compound  theory  remark  result
cubic TiPtSn(110) on cubic GaSb(110)  r²SCAN+rVV10  -  work of separation 2.30 J/m²; shortest distance across 2.65 Å; interface dipole 0.345 eV
trigonal BaMg2Sb2(0001) on tetragonal InGaAs2(100) [zincblende (110)]  r²SCAN+rVV10  -  work of separation 0.76 J/m²; shortest distance across 2.56 Å; interface dipole -0.81 eV
fcc Pt(110) on trigonal La2O3(01-11)  r²SCAN+rVV10  this method failed a lab check: work of separation  work of separation 1.59 J/m²
fluorite-type NiSi2(111) on hexagonal Zr3Al3C5(0001)  r²SCAN+rVV10  -  work of separation 2.46 J/m²; shortest distance across 2.49 Å; contact potential 1.94 eV
hexagonal GaN(11-20) on hexagonal ZnO(11-20), fit 2  r²SCAN+rVV10  -  work of separation 3.44 J/m²; shortest distance across 1.93 Å; interface dipole 0.152 eV
tetragonal HgCdTe2(100) [zincblende (110)] on rhombohedral SrNiF6(10-10)  r²SCAN+rVV10  -  work of separation 0.69 J/m²; shortest distance across 2.17 Å; interface dipole -2.67 eV
α-Pt2Si(112) on hexagonal Cr2AlC(10-10)  r²SCAN+rVV10  -  work of separation 2.17 J/m²; shortest distance across 2.39 Å; contact potential 0.95 eV
fcc Ag(100) on emplectite BiCuS2(001)  r²SCAN+rVV10  this method failed a lab check: work of separation  work of separation 0.917 J/m²